Computed values

| Compound | Space group | Case | Method | Remark | Result |
|---|---|---|---|---|---|
| orthorhombic LaTiO3 | Pnma | +1.6% uniaxial strain along [001] | TM | - | density of states within about 0.4 eV of the Fermi energy 0.492 states/eV per atom |
| SnPt3Te8 | P-3m1 | under biaxial strain of +2% in the (0001) plane, other dimensions fixed | DFT-LDA | - | density of states within about 0.4 eV of the Fermi energy 0.416 states/eV per atom |
| Au4Mg3In5 | P-43m | - | HSE06 hybrid DFT | - | density of states within about 0.4 eV of the Fermi energy 0.329 states/eV per atom |
| TaMn2B | Cmcm | - | DFT (PBEsol) | - | density of states within about 0.4 eV of the Fermi energy 0.794 states/eV per atom; arithmetic mean of the Voigt and Reuss shear moduli 185.3 GPa; aggregate Young's modulus Y (VRH) 461.3 GPa; Γ-point frequency of the computational cell's topmost phonon branch 660.7 cm^-1; Poisson's ratio from the Hill-averaged bulk and shear moduli 0.244; polycrystalline P-wave velocity 6.852 km/s |
| Pt4S2Se5Te | P3m1 | neutral Pt-site vacancy (site 3 of 4), simulation box of 36 atoms | HSE12 | - | density of states within about 0.4 eV of the Fermi energy 0.221 states/eV per atom |
| D019 WIr3 | - | Ta incorporated on the Ir sublattice, sublattice concentration 1/18 | r2SCAN meta-GGA | - | density of states within about 0.4 eV of the Fermi energy 0.570 states/eV per atom |
| Sr2Rh | Fm-3m | - | WC | - | density of states within about 0.4 eV of the Fermi energy 0.713 states/eV per atom |
| PuRuB4 | Cmmm | +2% axial strain in the [010] direction | DFT (PBEsol) | not the ground state | density of states within about 0.4 eV of the Fermi energy 0.870 states/eV per atom; near-E_F spin polarization 69.19 %; highest spin magnetic moment among all atomic sites 4.147 μ_B; energy relative to the unstrained structure 5.796 meV per atom; stress along the uniaxial loading direction (positive for tension) 9.098 GPa |
| TiMo3S2Se6 | Cm | As incorporated on the S sublattice (next to 3 Mo), sublattice concentration 1/4 | HSE12s | - | density of states within about 0.4 eV of the Fermi energy 0.277 states/eV per atom |
| HfTa3Si2 | Fmm2 | - | MS0 | - | density of states within about 0.4 eV of the Fermi energy 0.548 states/eV per atom |
| Hf5Co2Au | I4/mcm | - | r2SCAN meta-GGA | - | density of states within about 0.4 eV of the Fermi energy 0.854 states/eV per atom |
| La3ScO | Pm-3m | neutral H interstitial, simulation box of 35 atoms | r2SCAN meta-GGA | - | density of states within about 0.4 eV of the Fermi energy 0.916 states/eV per atom |
| NbTi5C6 | P-3m1 | +1.5% uniaxial strain along [0001] | HSE06 hybrid DFT | - | density of states within about 0.4 eV of the Fermi energy 0.159 states/eV per atom; energy relative to the unstrained structure 3.751 meV per atom; stress along the uniaxial loading direction (positive for tension) 7.729 GPa |
| Cs2RuI6 | Fm-3m | - | DFT (PBEsol) | - | density of states within about 0.4 eV of the Fermi energy 0.843 states/eV per atom; near-E_F spin polarization -42.17 %; highest spin magnetic moment among all atomic sites 1.251 μ_B |
| La5Ge2Sb | Fmmm | neutral Sb-site vacancy, simulation box of 32 atoms | SOGGA | - | density of states within about 0.4 eV of the Fermi energy 1.142 states/eV per atom |
| TiNbO4 | Pmma | neutral O-site vacancy (next to 3 Ti), simulation box of 24 atoms | HSE06 hybrid DFT | - | density of states within about 0.4 eV of the Fermi energy 0.132 states/eV per atom; near-E_F spin polarization 96.64 %; M_tot per cell 4 μ_B; highest spin magnetic moment among all atomic sites 0.560 μ_B |
| β-W | - | Ag on a lattice site (14-fold site), 6.25% Ag doping | OFR2 | - | density of states within about 0.4 eV of the Fermi energy 0.519 states/eV per atom |
| AuInSn | P4_2/mmc | Ge incorporated on the Sn sublattice, 12.5% Ge doping | HSE06 hybrid DFT | - | density of states within about 0.4 eV of the Fermi energy 0.313 states/eV per atom |
| BaCa2Zn2Ga2 | R-3m | neutral O interstitial, simulation box of 28 atoms | DFT (PBEsol) | doubtful: the average over energy may be far from the value at the Fermi level itself, and can even change the other way | density of states within about 0.4 eV of the Fermi energy 0.539 states/eV per atom |
| Ba4AgAu2Bi | R3m | ordered R3m structure with 75% unlike-atom pairs | DFT (PBEsol) | - | density of states within about 0.4 eV of the Fermi energy 0.567 states/eV per atom; ΔE relative to the R-3m configuration -2.820 meV per atom |
| HfRhNi4 | F-43m | Pt incorporated on the Rh sublattice, sublattice concentration 1/4 | vdW-DF2 | - | density of states within about 0.4 eV of the Fermi energy 1.482 states/eV per atom |
| CoNi7B4 | Amm2 | +2% axial strain in the [001] direction | SOGGA | - | density of states within about 0.4 eV of the Fermi energy 0.741 states/eV per atom; near-E_F spin polarization -6.84 %; highest spin magnetic moment among all atomic sites 0.471 μ_B |
| Pd3Ag | Cmmm | Zn incorporated on the Pd sublattice (next to 4 Ag and 8 Pd), sublattice concentration 1/27 | r2SCAN meta-GGA | - | density of states within about 0.4 eV of the Fermi energy 0.926 states/eV per atom |
| Sr3Pd4Bi2Sb2 | P-3m1 | In incorporated on the Bi sublattice, sublattice concentration 1/8 | DFT (PBEsol) | - | density of states within about 0.4 eV of the Fermi energy 0.359 states/eV per atom |